Computed values

* Li₄ZnN₂ [R3̄m], neutral Li antisite on the Zn site (LiZn), 28 atoms per supercell: DD-PBE0 calculated HOMO-LUMO energy gap ΔE_HL 0.000 eV
* Hf₃PtS₈ [C2/m], As substituting for S (AsS) (site 3 of 4), site fraction 1/24: HSE06+D3(BJ) calculated HOMO-LUMO energy gap ΔE_HL 0.806 eV, cell spin magnetic moment 1 μB, highest spin magnetic moment among all atomic sites 0.409 μB